DFT results

ZnInGaAl2 (I4mm) by r²SCAN → volume of the conventional unit cell (Z = 2) 190.7 Å³, volume per atom 19.07 Å³
Ga3AlAs2Bi2 (No. 6) by PBE → unit-cell volume 227.0 Å³, number of formula units Z 1, volume per atom 28.37 Å³
NaAl5P4Te2 (No. 119) by r²SCAN → volume of the conventional unit cell (Z = 2) 563.8 Å³, volume per atom 23.49 Å³
Hg2STe (No. 156) by PBE → cell volume V 127.8 Å³, number of formula units Z 1, volume per atom 31.94 Å³